Computed values

- HgZnPb2Bi4 [I-4]: PBEsol volume of the unit cell 596.0 Å³, number of atoms in the cell 16
- CuAg$_4$ [#15]: PBEsol volume of the unit cell 313.5 Å³, number of formula units Z 4
- Mg$_2$Cs$_2$Br$_3$I$_3$ [#6]: PBEsol volume of the unit cell 362.3 Å³, number of formula units Z 1
- Ba$_4$SiP [#123]: HSE06 volume of the unit cell (Z = 1) 240.4 Å³
- Ga3GeO6 [Ia-3]: r2SCAN volume of the unit cell (80 atoms) 831.2 Å³
- Ni$_9$Fe$_2$Cr [#123]: PBEsol volume of the unit cell 127.5 Å³, number of atoms in the cell 12, volume per atom 10.62 Å³
- Rb3LiBe4As4 [Cm]: r²SCAN+rVV10 volume of the unit cell 601.9 Å³, number of formula units Z 2
- YCuOSe [P4/nmm]: r2SCAN volume of the unit cell (Z = 2) 131.1 Å³
- Co$_5$Si$_3$ [#193]: r2SCAN volume of the unit cell (Z = 2) 174.9 Å³
- NO$_3$Cl [#4]: vdW-DF3-opt2 volume of the unit cell (Z = 2) 160.0 Å³, volume per atom 16.00 Å³
- CrMoNb$_2$N$_4$ [#187]: PBEsol volume of the unit cell 77.71 Å³, number of atoms in the cell 8
- Cd$_3$BeS$_2$Te$_2$ [#160]: r2SCAN volume of the unit cell (hexagonal axes) 647.2 Å³, number of atoms in the cell 24